Calculated properties

O4Sc2Sr in #227 by r²SCAN -> Pugh's ratio B/G 3.45, longitudinal sound velocity 6.88 km/s, transverse sound velocity 3.15 km/s, vm 3.55 km/s, Debye temperature (ΘD) 436 K, minimum lattice contribution to the thermal conductivity 1.3 W/m·K
DyHf4N6 in #12 by r²SCAN -> formation energy per atom -1.85 eV per atom
Sb2Ta in #140 by r²SCAN -> NN Sb–Sb separation 2.89 Å, NN Ta–Ta separation 2.92 Å
BaCr9Ga3O19 in #186 by r2SCAN+U -> mh* (ab plane) 38 m₀
Ba2O9Ru3 in #197 by r²SCAN -> logarithmic volume derivative of the magnetic moment 1.36, bulk modulus B 95.4 GPa
Sr2Si2O5(OH)2·H2O in #43 by r²SCAN (remark: without LO-TO splitting) -> highest optical phonon frequency at Γ 3196 cm⁻¹
F6NO2Sb in #65, at 4 GPa by HSE06+D3 -> strong-absorption onset (α = 10 μm⁻¹) 6.835 eV, R at 589 nm 4.000 %, refractive index n (λ = 589 nm) 1.500, extinction coefficient κ (λ = 589 nm) 0.000, refractive index n (λ = 193 nm) 1.748, extinction coefficient κ (λ = 193 nm) 0.064
Ag3CsTe4Zr in #11 by r2SCAN+rVV10 -> energy above hull (E_hull) 16 meV/atom, cohesive energy (E_coh) 3.58 eV per atom, calculated density 5.90 g/cm^3, heat of formation with spin-orbit effects included -0.652 eV per atom
CrMgMn3O8 in #8 by r2SCAN+U and HSE06 (remark: signs depend on the cell's orientation) -> piezoelectric polarisation per unit strain, e31 -0.28 C m⁻², piezoelectric polarisation per unit strain, e32 -0.25 C m⁻², piezoelectric polarisation per unit strain, e33 0.02 C m⁻², piezoelectric polarisation per unit strain, e35 -0.02 C m⁻²
NbAt2Cl2 in Immm by r2SCAN+rVV10 -> Nb-site Vzz -3.30 ×10²¹ V/m², ηQ(Nb) 0.75, size of the Nb NMR quadrupolar coupling CQ 25.5 MHz, highest nuclear quadrupole resonance frequency of niobium 4.05 MHz, Cl-site Vzz 4.69 ×10²¹ V/m², ηQ(Cl) 0.23
Ca2LuNbO6 in #14 by r²SCAN -> shear modulus 88.4 GPa, Young's modulus E 223 GPa, Poisson ratio (ν) 0.26, calculated density 5.77 g/cm^3, bulk modulus B 157 GPa, universal anisotropy index (5G_V/GR + KV/KR − 6) 0.12
ErTe6Tl3Tm2 in #12 by r2SCAN+rVV10 (remark: 4f levels left out) -> energy above hull (E_hull) 0.0 meV/atom, calculated density 7.83 g/cm^3, heat of formation with spin-orbit effects included -1.173 eV per atom